First-principles data

r²SCAN+U gives Fe2GeO5 (space group P-1, #2) a maximum magnetic moment on an individual atom of 3.90 Bohr magnetons, a net magnetization of 0.00 T and an energetic preference for ferromagnetism over the lowest-lying alternative ordering of -103 meV per magnetic atom.

DFT-PBEsol predicts that KZnP (space group P-6m2, #187) has a ρ of 3.145 g/cm³, an avg. NN distance r_NN of 2.701 Å, a unit-cell edge length a of 4.034 Å, a c of 5.073 Å and a ⟨d_NN⟩ (P site, 3-fold coordination) of 2.329 Å.

the Wannier-Mott model (on r²SCAN's masses and permittivity) predicts that LaNb2VO6 (space group Amm2, #38) (remark: by the Wannier-Mott model) has a computed E_b of the optical-gap exciton of 0.11 eV.

r²SCAN+U predicts that zircon-type YCrO4 has a relative volume change on filling with lithium of 3.1 %, a V_avg for Li intercalation of 2.49 V, an average binding energy of interstitial Li of 2.49 eV/atom, a moles of Li atoms taken up per mole of host formula units of 0.5 and an energy of the Li-filled structure relative to competing phases of 70 meV/atom.